{"formula": "tetradymite-type Sb2Te2Se", "case": "conduction-band electrons", "xc": "HSE06 + spin-orbit coupling", "Seebeck coefficient at 300 K (doping 1e+18 per cm³) [μV/K]": -148, "Seebeck coefficient at 300 K (doping 1e+19 per cm³) [μV/K]": -84, "Seebeck coefficient at 300 K (doping 1e+20 per cm³) [μV/K]": -47}
{"formula": "CsNb(PO4)2", "sg": "C2/m", "case": "valence-band holes", "xc": "r2SCAN + spin-orbit coupling", "remark": "The holes are so heavy that they may hop rather than move in bands, which the calculation assumes", "Seebeck coefficient at 300 K (doping 1e+18 per cm³) [μV/K]": 716, "Seebeck coefficient at 300 K (doping 1e+19 per cm³) [μV/K]": 518, "Seebeck coefficient at 300 K (doping 1e+20 per cm³) [μV/K]": 319, "Seebeck coefficient at 300 K (doping 1e+21 per cm³) [μV/K]": 121}
{"formula": "wurtzite ZnS", "case": "valence-band holes", "xc": "r2SCAN + spin-orbit coupling", "Seebeck coefficient at 300 K (doping 1e+20 per cm³) [μV/K]": 182, "Seebeck coefficient at 300 K (doping 1e+21 per cm³) [μV/K]": 64}
{"formula": "Na2ZnSi2O6", "sg": "Fdd2", "case": "conduction-band electrons", "xc": "r2SCAN + spin-orbit coupling", "Seebeck coefficient at 300 K (doping 1e+18 per cm³) [μV/K]": -398, "Seebeck coefficient at 300 K (doping 1e+19 per cm³) [μV/K]": -208, "Seebeck coefficient at 300 K (doping 1e+20 per cm³) [μV/K]": -65}